Simulation summary

r2SCAN meta-GGA run on Cu2CdSnSSe3 (Cm), uniaxially strained by +1% along [010] finished: energy relative to the unstrained cell = 0.516 meV/atom, uniaxial stress, positive in tension = 0.692 GPa